Calculations on elpasolite Cs2LiYCl6 [Fm-3m] with r2SCAN+rVV10 yield a F$_{vib}$(50 K) of 24 meV per atom, a F$_{vib}$(100 K) of 18 meV per atom, a F$_{vib}$(200 K) of -8 meV per atom, a F$_{vib}$(298 K) of -45 meV per atom, a F$_{vib}$(600 K) of -201 meV per atom and a F$_{vib}$(1000 K) of -468 meV per atom.

Calculations on tetragonal Sr$_3$Al$_2$O$_6$ [#139] with diffusion Monte Carlo on cohesion (with LDA's fixed nodes, against r2SCAN) yield a ΔE$_{coh}$ (DMC − DFT) of -0.06 eV atom⁻¹.

Calculations on Al2BiTe4 [#126] with r2SCAN+rVV10 yield a shear modulus μ of 17.3 GPa, an E of 41.0 GPa, a transverse contraction ratio of 0.19, a volumetric mass density of 5.50 g cm⁻³, a bulk modulus −V(∂P/∂V) of 21.0 GPa and an A$_U$ of 0.29.

Calculations on KTlGa2Cl8 [R-3] with r2SCAN+rVV10 yield a hole effective mass in the ab plane of 18 mₑ and a hole effective mass along [001] of 7.8 mₑ.

With r2SCAN, we obtain for Al2S3 [R-3c] a ΔE$_{hull}$ of 38 meV per atom, an atomisation energy per atom of 4.42 eV atom⁻¹ and a volumetric mass density of 2.89 g cm⁻³. Experimentally, it has a density of 2.36 g/cm³ (γ). Experimentally, Al2S3 (P61) has a cohesive energy of 4.59 eV per atom (heats of formation).

Calculations on monoclinic AgIn$_{17}$Sb$_6$S$_{36}$ [#6] with HSEsol yield a volumetric mass density of 4.76 g cm⁻³.

With r2SCAN+U, we obtain for kieserite-type FeSO$_4$·H$_2$O a phonon cutoff frequency of 3512 cm-1, a maximum ω$_{LO}$(Γ) of 3511 cm-1, an average phonon frequency ⟨ω⟩ of 751 cm-1, a first-moment Debye temperature of 1441 K, a largest gap in the vibrational density of states (VDOS) of 1802 cm-1 and a vibrational energy at 0 K of 139.7 meV per atom.

Calculations on monoclinic Ga$_3$BN$_2$As$_2$ [#6] with MACE-MPA-0 (machine-learned potential) yield a G$_H$ of 37.36 GPa, an E$_{Hill}$ of 95.78 GPa, a VRH Poisson's ratio of 0.282, a v$_L$ (polycrystal) of 4.730 km/s, a S-wave velocity of the polycrystalline material of 2.608 km/s and an elastic Debye temperature θ$_D$ of 350.6 K.